Simulation summary

Within r2SCAN+rVV10, InSbSe<sub>2</sub> (R-3m) is found to have a calculated density of 6.15 g/cm³, an energy relative to competing phases of 162 meV per atom, an E<sub>coh</sub> of 3.04 eV/atom and a density of states at the Fermi energy of 0.04 per eV per atom. Within r²SCAN, the (1 -1 0) facet of CoIn<sub>8</sub>(PF<sub>6</sub>)<sub>7</sub>F<sub>6</sub> (P-1) is found to have a surface energy γ of 0.1 J/m2.